Compound & Space group & Functional & Result \\
\hline
Pd3S2 & R32 & PBEsol+DMFT & linear specific heat coefficient γ 4.870 mJ/(mol K²) \\
orthorhombic SrMgAu & Pnma & r²SCAN & E above hull 0.0 meV/atom; cohesive energy per atom 2.94 eV atom⁻¹; Fermi-level density of states 0.57 per eV per atom; bare electronic specific heat coefficient γ 4.05 mJ/(mol K²); D_calc 6.51 g/cm3; formation energy with SOC -0.644 eV atom⁻¹ \\